First-principles data

Formula	Space group	System	lab value	Functional	Result
monoclinic Ba3ScAl2O8	C2/m	-	-	r2SCAN	net spin moment 0.1 μB/atom
orthorhombic TaMoS4	Cmm2	-	-	r2SCAN+rVV10	size of the Mo NMR quadrupolar coupling CQ 3.45 MHz; highest zero-field quadrupole resonance frequency of the Mo nuclei 1.03 MHz
chalcopyrite AGS	-	-	band gap = 2.6 eV	rev-vdW-DF2	calculated min. direct gap 0.88 eV
SrAl4O7	C2/c	Zr substituting for Al (site 1 of 2), 1 in 8	-	rMGGAC	net spin magnetisation per cell 1 Bohr magnetons